DFT results

1. Ga4Cu3PdY2 (P-4m2): r2SCAN+rVV10 cell volume per atom 16.9 Å3/atom
2. Pt2Mg5 (Ibam): r²SCAN cell volume per atom 18.1 Å3/atom
3. Mg2Hf2Ti (I4/mmm): r²SCAN cell volume per atom 21.2 Å3/atom
4. TlAgTeCl6 (P312): r2SCAN+rVV10 cell volume per atom 30.3 Å3/atom
5. AgSmSi (P-62m): r²SCAN cell volume per atom 20.9 Å3/atom
6. C15H11BrO2S (P-1): r2SCAN+rVV10 cell volume per atom 10.5 Å3/atom
7. Bi2Sc2Ca2S (I4/mmm): r2SCAN+rVV10 cell volume per atom 27.2 Å3/atom
8. Ca3BaO4 (Cmmm), at p = 3 GPa: rigid-ion Morse (force field) cell volume per atom 14.8 Å3/atom
9. CoBiRbF6 (P3): r2SCAN+U cell volume per atom 17.1 Å3/atom
10. Hf4NiB (P2/m): r²SCAN cell volume per atom 17.2 Å3/atom
11. In5AgLa (P4/mmm): PBEsol+D3(BJ) cell volume per atom 23.8 Å3/atom
12. RbAuF6 (R-3): r²SCAN cell volume per atom 15.8 Å3/atom